First-principles data

Ni3Sn2 (Pnma); GGA-PBE; total magnetization per formula unit 0.00 μB
β-BFe; vdW-DF-cx; total magnetization per formula unit 1.13 μB